F1 Sb1 Se2 Sr1 (P4/nmm), negative charge carriers (e⁻)
functional: HSE06 + SOC
Seebeck coefficient at 600 K and a carrier concentration of 1e+19 cm⁻³: -43 μV K⁻¹
Seebeck coefficient at 600 K and a carrier concentration of 1e+20 cm⁻³: -110 μV K⁻¹
Seebeck coefficient at 600 K and a carrier concentration of 1e+21 cm⁻³: -85 μV K⁻¹

Al2 Fe1 Ir1 (P4/mmm)
functional: r2SCAN
ρλ product along the least favorable axis: 35.4 ×10⁻¹⁶ Ω m²

La3GaB (C2/m)
functional: PBEsol
DOS within ~0.4 eV of E<sub>F</sub>: 0.840 states/eV per atom

film of CrB-type TaB (001) on cubic ZrO<sub>2</sub> (111)
functional: r²SCAN+rVV10
remark: this method failed a lab check: work of separation
work of separation: 1.73 J/m2

Ga1 Hf1 Ir1 (P-62m)
functional: r2SCAN
magnetic transition temperature from mean-field theory (MFT): 76 K
Θ<sub>CW</sub>: 76 K
total magnon bandwidth W<sub>mag</sub>: 301 meV

Fe1 Ta1 Zr1 (Amm2)
functional: r2SCAN
formation energy per atom: 0.0 eV per atom

Ba3 Ga4 Zn2 (P-6m2)
functional: r²SCAN+rVV10
compression modulus: 41 GPa

K2PdP2 (Cmcm)
functional: r²SCAN + SOC
remark: The undoped crystal's own electrons and holes change the coefficient by 10 μV/K or more up to 10¹⁸ per cm³ at 900 K, and the second set's often at heavier doping and lower temperature too. Those values hang on the gap, and on giving electrons and holes the same relaxation time. r2SCAN usually makes a gap too narrow. HSE06 gives these bands a gap of 1.77 eV
intrinsic Seebeck coefficient at 600 K: 406 μV K⁻¹
intrinsic Seebeck coefficient at 900 K: 287 μV K⁻¹

IrPTe (Pbca)
functional: r2SCAN
F<sub>vib</sub>(50 K): 41 meV/atom
F<sub>vib</sub>(100 K): 38 meV/atom
F<sub>vib</sub>(200 K): 24 meV/atom
F<sub>vib</sub>(298 K): 0.0 meV/atom
F<sub>vib</sub>(600 K): -116 meV/atom
F<sub>vib</sub>(1000 K): -327 meV/atom

Cu1 F11 Pd2 (Ibam)
functional: r²SCAN+rVV10
⟨q<sub>Bader</sub>⟩(Cu): 1.47 e
⟨q<sub>Bader</sub>⟩(Pd): 1.97 e
⟨q<sub>Bader</sub>⟩(F): -0.49 e

F1 I1 Rb1 (I4/mmm), on the lattice of CsIF
functional: HSE06
calculated E<sub>g</sub>: 2.8 eV

C<sub>9</sub>H<sub>13</sub>Ga (P-1)
functional: r²SCAN+rVV10
electron density-of-states effective mass: 5.0 m_0
300 K effective density of conduction-band states N<sub>C</sub>: 2.8e+20 cm⁻³
gap to the next-higher conduction band: 0.53 eV
hole effective mass m<sub>h</sub>*: 6.1 m_0
m<sub>dh</sub>*: 5.7 m_0
effective density of states at the valence band edge at room temperature: 3.4e+20 cm⁻³

ScNi4Ga (Cmmm)
functional: r2SCAN
reflectance (λ = 450 nm): 53 %
reflectance (λ = 550 nm): 60 %
reflectance (λ = 633 nm): 63 %
reflectance (λ = 650 nm): 63 %

film of trigonal SiTe<sub>2</sub> (01-11) on cubic SrZrO<sub>3</sub> (100)
functional: r²SCAN+rVV10
shortest distance across the interface: 1.98 Å
interfacial dipole: 1.09 eV

vulcanite copper monotelluride
functional: PBEsol + SOC
TCR at room temperature: 0.34 % per K
electrical resistivity at 77 K: 7.3 μΩ-cm
resistivity of a 8 nm nanowire along the most favorable of the three axes at room temperature: 27 μΩ-cm
current-weighted electron mean free path at room temperature: 5.7 nm
transport relaxation time τ<sub>tr</sub> (Drude model, 300 K): 5.7 fs
κ<sub>el</sub> at room temperature from the Wiedemann–Franz relation: 23 W/m-K

Mn1 Ni1 Se4 (P2/m)
functional: r²SCAN+rVV10
d ln M/d ln V: 0.22
bulk modulus: 38.2 GPa